Calculated properties

CuNi₂Ru₂ in I4/mmm, (110) slab, 7.4 Å thick film by BEEF-vdW -> N(E) within ~0.2 eV of E_F 1.196 states/eV per atom
RaS₈Si₂Y₂ in Cc by r2SCAN -> Si–S nearest-neighbor distance 2.10 Å, Y–S nearest-neighbor distance 2.72 Å, Ra–S nearest-neighbor distance 3.13 Å